Within r²SCAN, stannite-type Cu2HgGeTe4 is found to have a magnetic moment per formula unit of 0.00 μB.